Calculated properties

According to WC, Os4HgPb [P-6m2] has a total spin moment of 0.29 μB per formula unit. At the r2SCAN meta-GGA level, Mn2GeC [P63/mmc, #194] shows a total spin moment of 0.00 μB/formula unit. According to AM05, MnFePd4Al8 [P2/m] (remark: another spin order may be lower) has a magnetic moment per formula unit of 2.52 μB. At the TPSS level, VTi2WO8 [C222, #21] (remark: another spin order may be lower) shows a magnetic moment per formula unit of 2.54 μB. According to DFT (PBEsol), Pt5CoFe2 [P4/mmm, #123] has a net moment per formula unit of 10.05 μB. According to DFT (PBEsol), PbZrHf2B5 [P-6m2, #187] has a magnetic moment of 0.00 μB per formula unit. At the r2SCAN meta-GGA level, RuCo2Pt3Ni2 [P4mm] (remark: another spin order may be lower) shows a total spin moment of 5.15 μB per formula unit. At the r2SCAN meta-GGA level, UAuBa2O6 [I4/m, #87] shows a net magnetic moment per formula unit of 0.00 μB.